crystal & space group & theory & unit-cell volume [Å³] & number of atoms in the cell \\
\hline
Sc₂InSe₄ & Cmcm & r2SCAN & 665.8 & 28 \\